Ba2 O6 Sn1 Th1 [No. 12] by r2SCAN+rVV10 -> conventional cell volume (Z = 2) 321.2 Å³